Calculated properties

[r2SCAN meta-GGA] Ca3Au4Zn2In2 (space group P-3m1, trigonal): electric field gradient (EFG) Vzz at zinc nuclei = 4.55 ×10²¹ V/m², zinc electric field gradient (EFG) asymmetry parameter = 0.00, magnitude of CQ(Zn) = 13.4 MHz, highest Zn NQR frequency = 4.03 MHz, electric field gradient (EFG) Vzz at indium nuclei = 1.18 ×10²¹ V/m², indium electric field gradient (EFG) asymmetry parameter = 0.00
[r2SCAN meta-GGA] La2CuGe2 (space group C2/m, monoclinic): electric field gradient (EFG) Vzz at copper nuclei = 6.24 ×10²¹ V/m², magnitude of CQ(Cu) = 33.2 MHz, highest Cu NQR frequency = 16.7 MHz
[r2SCAN meta-GGA] MoRuB (space group Pnma, orthorhombic): electric field gradient (EFG) Vzz at molybdenum nuclei = 5.21 ×10²¹ V/m², molybdenum electric field gradient (EFG) asymmetry parameter = 0.55, magnitude of CQ(Mo) = 2.77 MHz, highest Mo NQR frequency = 0.789 MHz, electric field gradient (EFG) Vzz at ruthenium nuclei = -8.75 ×10²¹ V/m², ruthenium electric field gradient (EFG) asymmetry parameter = 0.39
[r2SCAN+rVV10] Tl2AcNpSe4 (space group P2/m, monoclinic): electric field gradient (EFG) Vzz at actinium nuclei = 11.0 ×10²¹ V/m², actinium electric field gradient (EFG) asymmetry parameter = 0.55
[r2SCAN+rVV10] Cs6MgCl8 (space group Fm-3m, cubic): electric field gradient (EFG) Vzz at cesium nuclei = 9.56 ×10²¹ V/m², cesium electric field gradient (EFG) asymmetry parameter = 0.61, magnitude of CQ(Cs) = 0.793 MHz, highest Cs NQR frequency = 0.163 MHz, electric field gradient (EFG) Vzz at magnesium nuclei = 0.00 ×10²¹ V/m²
[r2SCAN meta-GGA] NiRu2 (space group Cmcm, orthorhombic): electric field gradient (EFG) Vzz at nickel nuclei = -1.23 ×10²¹ V/m², nickel electric field gradient (EFG) asymmetry parameter = 0.38, magnitude of CQ(Ni) = 4.83 MHz, highest Ni NQR frequency = 2.47 MHz, electric field gradient (EFG) Vzz at ruthenium nuclei = 1.98 ×10²¹ V/m², ruthenium electric field gradient (EFG) asymmetry parameter = 0.18
[r2SCAN meta-GGA] MgNiAl3 (space group Pnma, orthorhombic): electric field gradient (EFG) Vzz at magnesium nuclei = 0.98 ×10²¹ V/m², magnesium electric field gradient (EFG) asymmetry parameter = 0.04, magnitude of CQ(Mg) = 4.73 MHz, highest Mg NQR frequency = 1.42 MHz, electric field gradient (EFG) Vzz at nickel nuclei = 1.44 ×10²¹ V/m², nickel electric field gradient (EFG) asymmetry parameter = 0.23
[r2SCAN meta-GGA] Pd6Cu2Sb (space group C2/m): electric field gradient (EFG) Vzz at copper nuclei = 0.83 ×10²¹ V/m², copper electric field gradient (EFG) asymmetry parameter = 0.25, magnitude of CQ(Cu) = 4.43 MHz, highest Cu NQR frequency = 2.24 MHz, electric field gradient (EFG) Vzz at antimony nuclei = -4.77 ×10²¹ V/m², antimony electric field gradient (EFG) asymmetry parameter = 0.08
[r2SCAN meta-GGA] V2PdPt3 (space group Pmm2): electric field gradient (EFG) Vzz at palladium nuclei = 4.00 ×10²¹ V/m², palladium electric field gradient (EFG) asymmetry parameter = 0.42, magnitude of CQ(Pd) = 63.9 MHz, highest Pd NQR frequency = 18.6 MHz
[r2SCAN meta-GGA] layered perovskite K2MgF4: electric field gradient (EFG) Vzz at potassium nuclei = -0.62 ×10²¹ V/m², potassium electric field gradient (EFG) asymmetry parameter = 0.00, magnitude of CQ(K) = 0.905 MHz, highest K NQR frequency = 0.453 MHz, electric field gradient (EFG) Vzz at magnesium nuclei = -0.23 ×10²¹ V/m², magnesium electric field gradient (EFG) asymmetry parameter = 0.00
[r2SCAN meta-GGA] SrAgGe2O6 (space group C2/c, monoclinic): electric field gradient (EFG) Vzz at silver nuclei = 5.14 ×10²¹ V/m², silver electric field gradient (EFG) asymmetry parameter = 0.77, electric field gradient (EFG) Vzz at strontium nuclei = 3.23 ×10²¹ V/m², strontium electric field gradient (EFG) asymmetry parameter = 0.19, magnitude of CQ(Sr) = 23.8 MHz, highest Sr NQR frequency = 3.95 MHz
[r2SCAN meta-GGA] BeCr2Se4 (space group Fd-3m): electric field gradient (EFG) Vzz at beryllium nuclei = 0.013 ×10²¹ V/m², beryllium electric field gradient (EFG) asymmetry parameter = 0.00, magnitude of CQ(Be) = 0.016 MHz, highest Be NQR frequency = 0.008 MHz, electric field gradient (EFG) Vzz at chromium nuclei = 0.23 ×10²¹ V/m², chromium electric field gradient (EFG) asymmetry parameter = 0.53
[r2SCAN meta-GGA] LaMgIr (space group Pnma): electric field gradient (EFG) Vzz at lanthanum nuclei = -3.40 ×10²¹ V/m², lanthanum electric field gradient (EFG) asymmetry parameter = 0.95, magnitude of CQ(La) = 16.9 MHz, highest La NQR frequency = 3.27 MHz, electric field gradient (EFG) Vzz at magnesium nuclei = -0.47 ×10²¹ V/m², magnesium electric field gradient (EFG) asymmetry parameter = 0.55
[r2SCAN meta-GGA] NbVAl (space group Imma, orthorhombic): electric field gradient (EFG) Vzz at niobium nuclei = -1.97 ×10²¹ V/m², niobium electric field gradient (EFG) asymmetry parameter = 0.23, magnitude of CQ(Nb) = 15.2 MHz, highest Nb NQR frequency = 2.52 MHz, electric field gradient (EFG) Vzz at vanadium nuclei = 2.85 ×10²¹ V/m², vanadium electric field gradient (EFG) asymmetry parameter = 0.47
[r2SCAN meta-GGA] SrPuGe (space group P4/nmm, tetragonal): electric field gradient (EFG) Vzz at strontium nuclei = 2.36 ×10²¹ V/m², strontium electric field gradient (EFG) asymmetry parameter = 0.00, magnitude of CQ(Sr) = 17.4 MHz, highest Sr NQR frequency = 2.90 MHz, electric field gradient (EFG) Vzz at germanium nuclei = 0.32 ×10²¹ V/m², germanium electric field gradient (EFG) asymmetry parameter = 0.00
[r2SCAN+rVV10] C6H2N6O2 (space group P21/c, monoclinic): electric field gradient (EFG) Vzz at hydrogen nuclei = 3.01 ×10²¹ V/m², hydrogen electric field gradient (EFG) asymmetry parameter = 0.15, magnitude of CQ(H) = 0.208 MHz, highest H NQR frequency = 0.164 MHz, electric field gradient (EFG) Vzz at oxygen nuclei = -17.8 ×10²¹ V/m², oxygen electric field gradient (EFG) asymmetry parameter = 0.24
[r2SCAN meta-GGA] ScRhGe (space group Pnma, orthorhombic): electric field gradient (EFG) Vzz at germanium nuclei = 4.87 ×10²¹ V/m², germanium electric field gradient (EFG) asymmetry parameter = 0.40, magnitude of CQ(Ge) = 23.1 MHz, highest Ge NQR frequency = 3.80 MHz
[r2SCAN+rVV10] CaSiSe3 (space group P21/c, monoclinic): electric field gradient (EFG) Vzz at calcium nuclei = 3.70 ×10²¹ V/m², calcium electric field gradient (EFG) asymmetry parameter = 0.33, magnitude of CQ(Ca) = 3.65 MHz, highest Ca NQR frequency = 0.773 MHz, electric field gradient (EFG) Vzz at silicon nuclei = -3.50 ×10²¹ V/m², silicon electric field gradient (EFG) asymmetry parameter = 0.85
[r2SCAN+rVV10] CuC6N2H4SCl (space group Ima2, orthorhombic): electric field gradient (EFG) Vzz at chlorine nuclei = -6.06 ×10²¹ V/m², chlorine electric field gradient (EFG) asymmetry parameter = 0.81, magnitude of CQ(Cl) = 12.0 MHz, highest Cl NQR frequency = 6.62 MHz
[r2SCAN+rVV10] La3YSe4 (space group Cmmm, orthorhombic): electric field gradient (EFG) Vzz at yttrium nuclei = 0.34 ×10²¹ V/m², yttrium electric field gradient (EFG) asymmetry parameter = 0.38
[r2SCAN meta-GGA] Na4Sc3NpS8 (space group R-3m): electric field gradient (EFG) Vzz at scandium nuclei = 0.78 ×10²¹ V/m², scandium electric field gradient (EFG) asymmetry parameter = 0.72, magnitude of CQ(Sc) = 4.15 MHz, highest Sc NQR frequency = 0.839 MHz
[r2SCAN meta-GGA] Pd7ZnP2 (space group I4/mmm): electric field gradient (EFG) Vzz at zinc nuclei = -0.15 ×10²¹ V/m², zinc electric field gradient (EFG) asymmetry parameter = 0.00, magnitude of CQ(Zn) = 0.432 MHz, highest Zn NQR frequency = 0.130 MHz, electric field gradient (EFG) Vzz at phosphorus nuclei = -0.41 ×10²¹ V/m², phosphorus electric field gradient (EFG) asymmetry parameter = 0.00
[r2SCAN meta-GGA] Rb3CdPb4 (space group Pmmn, orthorhombic): electric field gradient (EFG) Vzz at cadmium nuclei = -13.6 ×10²¹ V/m², cadmium electric field gradient (EFG) asymmetry parameter = 0.53
[r2SCAN meta-GGA] Pd2OF2 (space group I41/amd, tetragonal): electric field gradient (EFG) Vzz at oxygen nuclei = 1.23 ×10²¹ V/m², oxygen electric field gradient (EFG) asymmetry parameter = 0.00, magnitude of CQ(O) = 0.760 MHz, highest O NQR frequency = 0.228 MHz, electric field gradient (EFG) Vzz at fluorine nuclei = -13.4 ×10²¹ V/m², fluorine electric field gradient (EFG) asymmetry parameter = 0.31